crystal & symmetry & theory & remark & result \\
\hline
Cd3ZnS3Te & R3m, rhombohedral & HSE06 & - & unit cell volume (hexagonal axes) 629.2 Å³; number of formula units Z 3 \\
Ta6NbSbN8O8 & P1, triclinic & PBE & - & unit cell volume (24 atoms) 331.3 Å³ \\
NiCuSb2 & Pnnm, orthorhombic & r²SCAN & - & conventional cell volume (Z = 2) 145.3 Å³ \\
MnPd6Au5 & Cmmm, orthorhombic & r²SCAN & - & unit cell volume (24 atoms) 382.8 Å³; volume per atom 15.95 Å³ \\
CsBaBr3 & P2_1/m, monoclinic & HSEsol & - & unit cell volume (Z = 2) 438.0 Å³; volume per atom 43.80 Å³ \\
wurtzite CdSe & - & r2SCAN+D4 & - & cell volume V 114.7 Å³; number of atoms in the cell 4 \\
K3Sc7Zr3S15 & Cm, monoclinic & r²SCAN & - & unit cell volume 1271 Å³; number of atoms in the cell 56; volume per atom 22.70 Å³ \\
gamma-TiAl & - & EAM (force field) & - & unit cell volume 33.46 Å³; number of formula units Z 1 \\
CePd3As2 & C2/m, monoclinic & r²SCAN & - & cell volume (Z = 6) 660.6 Å³ \\
LaYAgCu & P4mm, tetragonal & r²SCAN & - & volume of the conventional unit cell 96.03 Å³; number of atoms in the cell 4 \\
KCuO & Cmcm, orthorhombic & r²SCAN & - & volume of the conventional unit cell 255.0 Å³; number of formula units Z 4 \\
La2ZnO2 & I4/mmm, tetragonal & vdW-DF3-opt1 & - & conventional cell volume (Z = 2) 213.0 Å³ \\
Rb2BaNpTe4 & P2/m & r2SCAN+rVV10 & - & cell volume (8 atoms) 331.6 Å³ \\
ZrTiSi2 & Pmmm, orthorhombic & optB88-vdW & - & volume of the unit cell 66.83 Å³; number of formula units Z 1 \\
β-CdTeO3 & Pnma & revTPSS & - & cell volume (Z = 16) 1193 Å³; volume per atom 14.91 Å³ \\
CaCdOS & Pmm2, orthorhombic & MACE-MPA-0 (machine-learned potential) & - & unit-cell volume 148.9 Å³; number of atoms in the cell 8; volume per atom 18.61 Å³ \\
W2IrPt & Pmm2, orthorhombic & SevenNet-l3i5 (machine-learned potential) & - & conventional cell volume 61.54 Å³; number of atoms in the cell 4 \\
MgS & R3m, rhombohedral & r²SCAN & - & volume of the conventional unit cell (hexagonal axes) 408.4 Å³; number of atoms in the cell 18 \\
BaMgBi2Sb2 & Cm, monoclinic & PET-OMAD-S (machine-learned potential) & - & volume of the conventional unit cell (12 atoms) 378.8 Å³; volume per atom 31.57 Å³ \\
PbSn2S2Se & Cmc21 & LDA & - & unit-cell volume (Z = 4) 598.7 Å³ \\
Co2GaBiO6 & R3, rhombohedral & HSE06 & not the ground state & cell volume V (hexagonal axes) 320.3 Å³; number of atoms in the cell 30 \\
Ni2BiTe & P-6m2, hexagonal & r²SCAN & - & unit cell volume (Z = 1) 74.84 Å³; volume per atom 18.71 Å³ \\
Ta2NbSi6 & C222, orthorhombic & PBEsol & - & unit cell volume 257.9 Å³; number of formula units Z 2 \\
TeO3 & Pnma, orthorhombic & PBE & - & unit cell volume 195.9 Å³; number of formula units Z 4 \\
TiTaO4 & C2/m & PBEsol & doubtful & cell volume V (Z = 4) 305.2 Å³ \\
Ag4Ru6O19 & I23, cubic & r²SCAN & - & cell volume V 741.2 Å³; number of atoms in the cell 58 \\
In3Ga4P3As4 & R3m, rhombohedral & PET-OMat-S (machine-learned potential) & - & volume of the conventional unit cell (hexagonal axes, Z = 3) 1048 Å³ \\
Ga5NP4 & Imm2, orthorhombic & r2SCAN+rVV10 & - & unit cell volume 361.0 Å³; number of formula units Z 2 \\
Hf2W & I4/mmm, tetragonal & rMS-RPBEl & - & unit cell volume 117.7 Å³; number of formula units Z 2 \\
W3MoS8 & Pmm2, orthorhombic & r2SCAN+D3(BJ) & - & cell volume (12 atoms) 215.5 Å³ \\
Ti2Ni4P3 & Pm, monoclinic & r2SCAN+rVV10 & - & unit-cell volume 320.5 Å³; number of atoms in the cell 27; volume per atom 11.87 Å³ \\
CoNiAl2 & P2_1, monoclinic & PET-OMat-S (machine-learned potential) & - & cell volume V (8 atoms) 97.51 Å³ \\